DFT results

According to r²SCAN+rVV10, LaCoSi3 (Fmm2) has a N(E) within ~0.4 eV of EF of 0.339 states/eV per atom.

According to SG4, neutral antisite Y on the Sn sublattice in YRh2Sn (P4/mmm) (supercell size: 32 atoms) has a N(E) within ~0.4 eV of EF of 0.501 states/eV per atom.

At the MS1 level, CrPt9Ag2 (P4/mmm) shows a N(E) within ~0.4 eV of EF of 0.887 states/eV per atom, a spin polarisation of the electronic states near the Fermi level of 9.59 % and a maximum atom-resolved spin moment of 2.698 Bohr magnetons.

According to HISS, a neutral In vacancy (site 2 of 2) in Au12CuIn3 (Amm2) (supercell size: 32 atoms) has a N(E) within ~0.4 eV of EF of 0.248 states/eV per atom.

According to rMS-RPBEl, IrAsO4 (I4_1md) has a N(E) within ~0.4 eV of EF of 0.343 states/eV per atom, a spin polarisation of the electronic states near the Fermi level of -14.44 % and a maximum atom-resolved spin moment of 0.157 Bohr magnetons.

According to PBEsol, Ba4ZnAg2Al (Pmm2) has a N(E) within ~0.4 eV of EF of 0.914 states/eV per atom.

At the PBEsol level, Zn-site In (8-fold site) in CaCu2Zn9 (P6/mmm) (site fraction 1/27) shows a N(E) within ~0.4 eV of EF of 0.249 states/eV per atom.

At the HSE06 level, Nb-site W (site 3 of 4) in Nb2CN (P3m1) (with 6.25% tungsten) shows a N(E) within ~0.4 eV of EF of 0.311 states/eV per atom.